First-principles data

1. SnTiO4 (space group Cc): DFT-LDA unit cell volume 566.2 Å³, number of formula units Z 4
2. YBiSc2(BO3)4 (space group P1): HSEsol unit cell volume 224.0 Å³, number of atoms in the cell 20, volume per atom 11.20 Å³
3. Ca4CuIn12 (space group Im-3m): DFT (r2SCAN) unit cell volume (34 atoms) 853.7 Å³
4. Li2PbGeO4 (space group I-42m): HSE06+D3 unit cell volume 186.4 Å³, number of formula units Z 2
5. Bi3ScO7 (space group C2221): DFT (r2SCAN) unit cell volume 623.5 Å³, number of atoms in the cell 44, volume per atom 14.17 Å³
6. Sr2LiAuIn4 (space group Amm2): DFT (PBEsol) unit cell volume (16 atoms) 401.5 Å³
7. LaFeO3 (space group Pm-3m): DFT (PBEsol) unit cell volume (5 atoms) 55.20 Å³, volume per atom 11.04 Å³
8. RuPd3P5 (space group C2/c): r2SCAN+rVV10 unit cell volume (72 atoms) 1131 Å³
9. Y2ZrIr3 (space group P-3m1): r2SCAN+SOC unit cell volume 115.7 Å³, number of formula units Z 1
10. InSiTe3 (space group P-31m): HSE06+D3 unit cell volume (10 atoms) 314.3 Å³
11. TiNbSi2 (space group Pmmm): DFT-LDA unit cell volume (4 atoms) 58.33 Å³
12. Zn2PSb3 (space group Cmc21): PET-OMAD-S (machine-learned potential) unit cell volume 642.7 Å³, number of formula units Z 4
13. CaLaRuNi (space group Amm2): DFT-LDA unit cell volume 171.1 Å³, number of formula units Z 2
14. K2MnPdF6 (space group P21/c): hybrid DFT (HSE06) unit cell volume 302.8 Å³, number of atoms in the cell 20
15. Sc3InN4 (space group Pm-3m): DFT-LDA unit cell volume 89.86 Å³, number of formula units Z 1
16. Ag3AsSe3 (space group R3c): PET-MAD-S 1.6 (machine-learned potential) unit cell volume (hexagonal axes) 1006 Å³, number of atoms in the cell 42
17. Sn2H4O2SSe (space group Pc): rVV10 unit cell volume 330.5 Å³, number of atoms in the cell 20
18. CuMoTe2S6 (space group P1): r2SCAN+rVV10 unit cell volume 1940 Å³, number of formula units Z 8
19. Cu3Sb (space group P63/mmc): DFT (r2SCAN) unit cell volume (Z = 2) 116.6 Å³
20. TaRuAgCu (space group Pmmm): hybrid DFT (HSE06) unit cell volume 59.61 Å³, number of atoms in the cell 4
21. HoFe2Si2 (space group I4/mmm): DFT (r2SCAN) unit cell volume 153.9 Å³, number of formula units Z 2
22. Mg2AlNbO6 (space group Fm-3m): DFT (PBEsol) unit cell volume 433.4 Å³, number of atoms in the cell 40
23. Mn4Pt4BiSb3 (space group P-43m): hybrid DFT (HSE06) unit cell volume (12 atoms) 247.1 Å³
24. TiSiO4 (space group Cmmm): DFT (PBE) unit cell volume (12 atoms) 112.3 Å³, volume per atom 9.361 Å³